[r²SCAN] NiGe3P4 (space group I-42m): electrons per atom (filled shells, Ni 3d) = 8.9, band centre from the Fermi level (filled shells, Ni 3d) = -2.49 eV, electrons per atom (filled shells, Ge 4s) = 1.4, band centre from the Fermi level (filled shells, Ge 4s) = -10.36 eV, electrons per atom (filled shells, Ge 4p) = 2.4, electrons per atom (filled shells, P 3p) = 3.6